First-principles data

## ordered CrSe1.25S0.75 (space group Cm)
rVV10 results
density: 5.176 g/cm^3
average distance from each atom to its closest neighbor: 2.371 Å
lattice parameter along the a axis: 25.96 Å
b-axis length: 3.189 Å
c-axis lattice parameter: 5.513 Å
β (conventional cell): 100.7 degrees

## Ca2Mg(CO3)3 (space group P-3c1)
HSE06 results
calculated direct gap E_g^dir: 7.44 eV